DFT results

With r²SCAN, we obtain for Mo2Ru5Zn3 (#63) a unit cell volume of 1119 Å³ and a number of atoms in the cell of 80.
Calculations on hcp Pd (P63/mmc) with N12 yield a cell volume (2 atoms) of 29.74 Å³ and a volume per atom of 14.87 Å³.